Computed values

According to BLYP, spinel Cr₂HgS₄ has a spin magnetic moment of Cr of 2.76 μ_B. When it is measured, the ordered moment is 2.71 μB (for Cr, 4.2 K).
According to RPBE, hexagonal CrH in P63/mmc has a spin magnetic moment of Cr of 0.00 μ_B.
According to DFT-PBEsol, Cr₅TlSe₈ in C2/m has a spin magnetic moment of Cr of 2.57 μ_B.
At the rVV10 level, rutile-type CrO₂ shows a spin magnetic moment of Cr of 1.73 μ_B.